DFT results

V2IrSi2 in P4/mbm, tetragonal | r²SCAN | resistivity × MFP, worst axis: 47.9 ×10⁻¹⁶ Ω m²
BaCoCm2O5 in Immm, orthorhombic | r2SCAN+U | ⟨q_Bader⟩(Ba): 1.55 e | ⟨q_Bader⟩(Co): 1.32 e | ⟨q_Bader⟩(Cm): 2.02 e | ⟨q_Bader⟩(O): -1.38 e
Al2(PO4)(OH)3 in C2/m, electrons | HSE06 + spin-orbit coupling | thermoelectric power at 900 K and a carrier density of 1e+18 cm⁻³: -543 μV/K | thermoelectric power at 900 K and a carrier density of 1e+19 cm⁻³: -346 μV/K | thermoelectric power at 900 K and a carrier density of 1e+20 cm⁻³: -163 μV/K
La2AgSi2 in P4/mbm, tetragonal | r²SCAN | Vzz at the Si nucleus: -4.04 ×10²¹ V/m² | asymmetry parameter of the electric field gradient at Si: 0.36